First-principles data

[r²SCAN+rVV10] orthorhombic Bi3NF6 (Pbcm): volume = 14.4 Å³/atom
[r²SCAN] Lu4SeS4 (I4/m): least plasma energy over polarisations = 3.37 eV, share of sunlight that a flat surface absorbs = 54 %, transmittance of daylight through a film 200 nm thick = 13 %
[evGW0] alpha-MgSO4: calculated band gap = 10.12 eV
[GGA-PBE] hexagonal Li5Ba (P6/mmm): energy of formation = -0.01 eV/atom
[r²SCAN] orthorhombic Fe4MnCrAs2 (Amm2): energy above competing phases = 45 meV/atom, states at Fermi level = 0.45 per eV per atom
[anisotropic Eliashberg theory in PBEsol] B19 MoIr (Pmma): superconducting temperature by anisotropic Eliashberg theory = 1.3 K; vs lab value: superconducting temperature 8.8 K (atomically ordered)
[r²SCAN+U] rhombohedral MoVCl6 (R-3): energy of formation = -1.31 eV/atom
[r²SCAN] IrPb2 (Fm-3m): shear modulus = 27 GPa, Young's modulus = 75 GPa